According to r²SCAN, Bi2Th (Pnma, orthorhombic) has a net magnetic moment of 0.00 μB per formula unit.
At the GGA-PBE level, Mo3S5Se3V (P3m1, trigonal) (remark: another spin order may be lower) shows a magnetic moment per formula unit of 0.78 μB.
At the r²SCAN level, Au4Ba3Ga2In2 (P-3m1, trigonal) shows a magnetic moment of 0.00 μB per formula unit.
According to r²SCAN, Ba2Pd2Ge (Fdd2) has a total magnetic moment of 0.00 μB/formula unit.
At the r²SCAN level, LaSe2Y (R-3m, rhombohedral) shows a magnetic moment of 0.00 μB per formula unit.
According to r²SCAN, BaLa2O2 (I4/mmm, tetragonal) has a net moment of 0.00 μB per formula unit.
According to r²SCAN, Co7Hf2 (Fmmm, orthorhombic) has a total magnetic moment of 9.74 μB per formula unit.
At the vdW-DF level, Pd3PtGe2V2 (Pm) (remark: another spin order may be lower) shows a magnetic moment of 2.67 μB/formula unit.
At the r²SCAN0 level, BeF6Si (Imm2, orthorhombic) shows a magnetic moment of 0.00 μB per formula unit.
According to r²SCAN, Ba3Mg4Ge4 (I4/mmm) has a magnetic moment of 0.00 μB/formula unit.
According to r²SCAN, N2Ti (I4/mmm, tetragonal) has a magnetic moment per formula unit of 0.00 μB.
At the r²SCAN level, ScTiCuAl4Si (Pmm2) shows a total spin moment of 0.00 μB/formula unit.
At the r²SCAN+U+rVV10 level, Cl6K4Mn (Im-3m, cubic) shows a magnetic moment of 0.00 μB per formula unit.
At the optB86b-vdW level, BrF2Tl (C2/m, monoclinic) shows a total magnetic moment per formula unit of 0.00 μB.
According to r²SCAN, Ir3O10V2 (P42/mnm, tetragonal) (remark: the magnetic order is undecided) has a magnetic moment of 0.00 μB per formula unit.
According to SCAN, AlF6Mo (Fm-3m, cubic) (remark: other calculations of this phase find no net moment) has a magnetic moment per formula unit of 3.00 μB.
At the r²SCAN level, GdY2Fe9 (R3m) (remark: another spin order may be lower) shows a net moment of 26.94 μB per formula unit.
According to r²SCAN, Au2GeO3 (P212121, orthorhombic) has a magnetic moment of 0.00 μB/formula unit.
At the rev-vdW-DF2 level, galena (PbS) (Fm-3m) shows a total spin moment per formula unit of 0.00 μB.
According to r²SCAN, CeN3Ta (Pnma, orthorhombic) has a total spin moment of 0.00 μB per formula unit.
According to r²SCAN+rVV10, Cs2Mg3P4Sn (Cm, monoclinic) has a net magnetic moment of 0.00 μB/formula unit.
According to r²SCAN, GeHfRh (Pnma, orthorhombic) has a net magnetic moment of 0.00 μB per formula unit.
At the r²SCAN level, Ba6Zn2Ga (Immm) shows a total magnetic moment per formula unit of 0.60 μB.
At the r²SCAN level, Co5Ge (P2/m, monoclinic) (remark: another spin order may be lower) shows a net moment per formula unit of 8.46 μB.